{"compound": "graphite (C)", "space_group": "P63/mmc", "system": "sheet, 3 layers", "method": "LDA", "remark": "doubtful", "cleavage energy [J/m²]": 0.2}
{"compound": "hexagonal AsBaCs", "space_group": "P6₃/mmc", "method": "r²SCAN+rVV10", "net moment [μB per atom]": 0.0}
{"compound": "TaMo2", "space_group": "I4/mmm", "method": "PBEsol", "density [g/cm³]": 12.88, "mean distance to the nearest neighbour [Å]": 2.730, "lattice constant a [Å]": 3.170, "lattice constant c [Å]": 9.569, "mean distance from the Ta site to its 8 nearest neighbours [Å]": 2.773}
{"compound": "PrPd5Cu2", "space_group": "I4/mmm", "system": "(112) surface", "method": "PBEsol", "work function [eV]": 4.3}
{"compound": "monoclinic Co₂Mg₃Sm₄", "space_group": "P2/m", "method": "r2SCAN", "density [g/cm³]": 5.81, "energy above competing phases [meV/atom]": 18, "states at Fermi level [per eV per atom]": 0.75}
{"compound": "PaSb", "space_group": "Fm-3m", "method": "PBEsol", "energy of formation [eV per atom]": -0.4}
{"compound": "rock-salt barium selenide", "space_group": "Fm3̄m", "method": "SCAN", "mean electron mass [electron masses]": 0.39}
{"compound": "defect chalcopyrite Al₂HgS₄", "method": "PET-OMAD-S (machine-learned potential)", "elastic constant C44 [GPa]": 30.81, "highest zone-centre vibration of the computed cell [cm⁻¹]": 445.9, "Poisson's ratio (Hill average)": 0.263, "longitudinal speed of sound in a polycrystal [km/s]": 4.136, "transverse speed of sound in a polycrystal [km/s]": 2.346, "elastic Debye temperature [K]": 276.8}
{"compound": "monoclinic Cs₅GdO₄", "space_group": "C2", "method": "PBE", "volume [Å³ per atom]": 30}
{"compound": "orthorhombic Cl₄CrMn", "space_group": "Fdd2", "method": "r²SCAN+U", "density [g/cm³]": 3.00, "energy above competing phases [meV/atom]": 23}
{"compound": "monoclinic FeSe₄Ta", "space_group": "Cm", "system": "sheet, 4-layer stack", "method": "r²SCAN+rVV10", "remark": "doubtful", "cleavage energy [J/m²]": 0.4}
{"compound": "hexagonal RhSn", "space_group": "P6̄2m", "method": "phonons alone in r²SCAN, at 300 K", "mean free path of electrons at 300 K in r2SCAN [nm]": 25.9}